Calculated properties

Q: What does r2SCAN+U give for a (101̄0)-oriented surface of BaCoO₂ (P3₁21) (outermost layer half a plane of CoO, subsurface CoO, from the bulk band edges)?
A: The surface electron affinity is 2.26 eV.

Task: estimate the DFT-r2SCAN result for VRu₂Ir (Ama2).
Answer: field gradient Vzz (V) -1.70 ×10²¹ V/m², field gradient's asymmetry (V) 0.20, quadrupole coupling size (V) 2.13 MHz and highest NQR line (V) 0.455 MHz

Q: What does WC give for NbCu2 (P6/mmm)?
A: The density of states within about 0.4 eV of the Fermi level is 0.382 states/eV per atom.

Task: estimate the DFT-r2SCAN result for RbVO₂(SO₄) (P2₁2₁2₁).
Answer: energy above hull 0.0 meV/atom, cohesive energy 4.91 eV/atom and density 3.25 g/cm³